First-principles data

When a (0001)-oriented surface of trigonal Bi2Ga2Te5 (P-3m1) is calculated with r²SCAN+rVV10, the vacuum work function is 4.70 eV.

We ran DFT (r2SCAN) on A15 V3Si (Pm-3n) (remark: the magnetic order is undecided) and found that its net magnetic moment μ is 0.19 μB/atom.

We ran DFT (r2SCAN) on orthorhombic SrAg2Zn (Pnma) and found that its mean Bader charge on strontium atoms is 1.36 e, its mean Bader charge on silver atoms is -0.63 e and its mean Bader charge on zinc atoms is -0.10 e.

When La4N (Pm-3m) is calculated with r²SCAN+rVV10, the formation energy from the elements is -0.57 eV atom⁻¹.

We ran r²SCAN+rVV10 on triclinic GaS2 (P-1) and found that its hole mass 6° off the a-axis is 1.7 m0, its valence-band hole effective mass at an angle of 18° to the reciprocal axis c* is 3.4 m0 and its effective mass of holes at 22° to the b-axis is 5.3 m0.

When tetragonal Ba2In4Ga3Sn (P-4m2) is calculated with DFT (r2SCAN), the DOS(EF) (with SOC) is 0.24 per eV per atom.

We ran DFT (r2SCAN) on orthorhombic Hf4IrCu (Cmmm) and found that its Hf 5d electron count per atom (filled states) is 3.1, its mean energy of the filled hafnium 5d states measured from the Fermi level is -2.01 eV, its Ir 5d electron count per atom (filled states) is 8.0, its mean energy of the filled iridium 5d states measured from the Fermi level is -3.43 eV, its Cu 3d electron count per atom (filled states) is 9.7 and its mean energy of the filled copper 3d states measured from the Fermi level is -3.51 eV.

We ran DFT (r2SCAN) on orthorhombic ZrAgZn14 (Amm2) and found that its width of the hyperbolic region is 0.00 eV and its average interband ε₂ between 800 and 2500 nm is 70.

When Pb4SSe2Te (R3m) (at 4 GPa) is calculated with hybrid DFT (HSE06), the lowest optical phonon frequency at Γ (imaginary shown as negative) is 41.37 1/cm.

When rhombohedral Li2BaMg2Ge2 (R-3m) is calculated with DFT (r2SCAN), the nearest-neighbour Li–Ge distance is 2.66 angstrom, the nearest-neighbour Mg–Ge distance is 2.79 angstrom and the nearest-neighbour Ba–Mg distance is 3.57 angstrom.

When Ag13Al3 (Amm2) is calculated with DFT (r2SCAN), the resistivity–mean free path product along the worst axis is 14.2 ×10⁻¹⁶ Ω m².

We ran DFT (r2SCAN) on Sc2VAuN (P4/mmm) and found that its resistivity–mean free path product along the worst axis is 36.4 ×10⁻¹⁶ Ω m².